Simulation summary

According to r2SCAN with HSE06 band edges, a S monovacancy in vysotskite (palladium monosulfide) (space group P4₂/m, no. 84) (in the growth that favours it most) (remark: further charges may be stable) has a formation energy with Fermi level at valence band top (charge +2) of 0.60 eV, a formation energy with Fermi level at valence band top (charge +1) of 1.20 eV and a formation energy with Fermi level at valence band top (charge 0) of 1.95 eV.

At the r2SCAN+rVV10 level, BaBi₅ (space group Cmmm, no. 65) shows a nearest neighbours (Bi–Bi) of 3.26 Å and a nearest neighbours (Ba–Bi) of 3.58 Å.

According to r²SCAN, Hf₂FeCoPt₂Al₂ (space group P4̄m2, no. 115) has a field gradient Vzz (Co) of -0.31 ×10²¹ V/m².

At the r2SCAN+rVV10 level, Pt-site Mn in pyrite-type platinum dinitride (1 in 16) shows a substitution energy of -1.4 eV.

According to r²SCAN, Cs₂SeI₄ (space group I4/mmm, no. 139) (on the lattice of Cs2TeI4) has a lowest optical phonon at the zone centre (negative if imaginary) of 16.83 cm⁻¹.

At the HSE06 level, Ba-site Tb in Ba₂ZnBi₂ (space group Ibam, no. 72) (remark: 4f levels left out) shows a transition level above valence band (+1/0) of 0.53 eV and a transition level below conduction band (+1/0) of 0.02 eV.

At the r2SCAN+rVV10 level, SrAl (space group R3̄m, no. 166) shows a layer strain when freed of 0.6 %, a layer spacing in the crystal of 8.40 Å and a shortest contact between layers of 4.64 Å.

According to SG4, Li2PbSe3 (space group Imm2) (remark: doubtful) has a hole mass (harmonic mean over directions) of 0.372 m_e.